Within r2SCAN+rVV10, SrEr₂Te₄ (P2/m, monoclinic) is found to have a cell volume (7 atoms) of 249.3 Å³.
Within PBE0, Ca₄SeSF₄ (Cmmm, orthorhombic) is found to have a volume of the conventional unit cell of 342.7 Å³ and a number of atoms in the cell of 20.
Within PET-OMat-S (machine-learned potential), PbSi₅C₄Ge₂ (Pmm2, orthorhombic) is found to have a unit cell volume (12 atoms) of 178.4 Å³.
Within DFT (r2SCAN), Ca2Sc3S6 (C2/m) is found to have a cell volume V (Z = 2) of 471.9 Å³.